{"formula": "inverse spinel MgGa2O4", "sg": "Imma", "case": "electrons", "xc": "r2SCAN + spin-orbit coupling", "Seebeck coefficient at 600 K (doping 1e+18 per cm³) [μV/K]": -423, "Seebeck coefficient at 600 K (doping 1e+19 per cm³) [μV/K]": -231, "Seebeck coefficient at 600 K (doping 1e+20 per cm³) [μV/K]": -80}
{"formula": "RbBiS2", "sg": "R-3m", "case": "electrons", "xc": "r2SCAN + spin-orbit coupling", "remark": "The undoped crystal's own electrons and holes change the coefficient by 10 μV/K or more up to 10¹⁸ per cm³ at 900 K, and the second set's often at heavier doping and lower temperature too. Those values hang on the gap, and on giving electrons and holes the same relaxation time. r2SCAN usually makes a gap too narrow. HSE06 gives these bands a gap of 1.49 eV", "Seebeck coefficient at 600 K (doping 1e+18 per cm³) [μV/K]": -495, "Seebeck coefficient at 600 K (doping 1e+19 per cm³) [μV/K]": -301, "Seebeck coefficient at 600 K (doping 1e+20 per cm³) [μV/K]": -131}
{"formula": "BaWO4", "sg": "Cmcm", "case": "electron transport", "xc": "r2SCAN + spin-orbit coupling", "Seebeck coefficient at 600 K (doping 1e+18 per cm³) [μV/K]": -587, "Seebeck coefficient at 600 K (doping 1e+19 per cm³) [μV/K]": -392, "Seebeck coefficient at 600 K (doping 1e+20 per cm³) [μV/K]": -216, "Seebeck coefficient at 600 K (doping 1e+21 per cm³) [μV/K]": -110}
{"formula": "rock salt DyAs", "case": "holes in the valence band", "xc": "HSE", "Seebeck coefficient at 600 K (doping 1e+18 per cm³) [μV/K]": -10, "Seebeck coefficient at 600 K (doping 1e+19 per cm³) [μV/K]": -10, "Seebeck coefficient at 600 K (doping 1e+20 per cm³) [μV/K]": -7, "Seebeck coefficient at 600 K (doping 1e+21 per cm³) [μV/K]": 25}